When a Sr2FeSbO6(010) slab [P21/c, no. 14] is calculated with r2SCAN+U (remark: perhaps lowered by a distortion), the γ_surf is 1.40 J/m2. When TbRhZn [Pnma, no. 62] is calculated with r²SCAN, the compression modulus is 110 GPa. We ran r²SCAN on NaLi2LaP2 [P-3m1, no. 164] and found that its isochoric specific heat capacity (298 K) is 0.560 J g⁻¹ K⁻¹. We ran PBEsol on NaCu3S2 [R-3m, no. 166] and found that its ΔH_f is -0.30 eV per atom. When Ca2UAs2O10 [C2/m, no. 12] is calculated with HSE06+BSE (remark: doubtful), the binding energy of the lowest zero-momentum exciton is 2.394 eV. When Tl2Ti4O9 [C2/m, no. 12] is calculated with r2SCAN + spin-orbit coupling, the magnitude of the valence-band spin splitting is 0.00 meV, the α (VB spin splitting) is 0.00 eV Å, the energy separation of the spin-split conduction bands is 0.00 meV and the spin-splitting parameter α of the conduction band is 0.00 eV Å. We ran r²SCAN on PdPt5 [P4/mmm, no. 123] and found that its elastic stiffness C11 is 345 GPa, its elastic stiffness C12 is 190 GPa, its elastic stiffness C13 is 216 GPa, its elastic stiffness C33 is 297 GPa and its elastic stiffness C66 is 44.1 GPa. We ran HSE06 on La(Hf)-Y(Hf) in HfO2 [Pca21, no. 29] and found that its magnetic moment (q = 0) is 0 μB and its magnetic moment (q = -2) is 0 μB. When K2CN2 [C2/m, no. 12] is calculated with PBEsol, the static relative permittivity is 6.9. When Cr2MoO8 [Cm, no. 8] is calculated with r2SCAN+U+rVV10, the distance to the convex hull is 97 meV/atom and the mass density is 3.76 g cm⁻³. When orthorhombic perovskite SrTcO3 [Pnma, no. 62] is calculated with HSE06, the calculated energy gap is 2.68 eV. We ran r²SCAN on La2O2(SO4) [C2/c] and found that its distance to the convex hull is 0.0 meV/atom, its E_coh per atom is 6.05 eV per atom and its mass density is 5.44 g cm⁻³. When it is measured, the density is 5.56 g/cm³ (directly measured, not X-ray density).